crystal  symmetry  method  result
TaC  P63mc  PET-OMAD-S (machine-learned potential)  volume of the conventional unit cell (Z = 4) 110.1 Å³
Au2O8Sr5  I4/mmm  r²SCAN+rVV10  unit cell volume (Z = 2) 444.9 Å³
AgInSeTe  R3m  r2SCAN  unit cell volume (hexagonal axes) 375.9 Å³; number of atoms in the cell 12; volume per atom 31.33 Å³
W2Zr3C5  R-3m  PET-OMAD-S (machine-learned potential)  cell volume (hexagonal axes) 348.3 Å³; number of formula units Z 3